Calculated properties

Co4 La1 Y3 [Imm2, No. 44] / DFT (r2SCAN) / volume of the conventional unit cell (16 atoms): 342.8 Å³ / volume per atom: 21.43 Å³
Cu1 K3 O2 [P41212, No. 92] / DFT (r2SCAN) / volume of the conventional unit cell: 966.2 Å³ / number of atoms in the cell: 48